First-principles data

We ran DFT-r2SCAN on Mg2TiTa2N6 in C2/m and found that its theoretical direct band gap with SOC is 1.55 eV.
When TlCaBrCl2 in Cmcm is calculated with r²SCAN+rVV10, the theoretical direct band gap with SOC is 3.96 eV.
We ran r²SCAN+rVV10 on ordered Ba0.5Ca0.5Te in C2/m and found that its theoretical direct band gap with SOC is 2.06 eV.
When ordered CsSb0.5As0.5 in Imm2 is calculated with r²SCAN+rVV10, the theoretical direct band gap with SOC is 0.31 eV.
When NaSbH2Cl8 in C2/m is calculated with r²SCAN+rVV10, the theoretical direct band gap with SOC is 2.50 eV.
When C10H10N2NaO4ReS2 in P-1 is calculated with r²SCAN+rVV10, the theoretical direct band gap with SOC is 2.74 eV.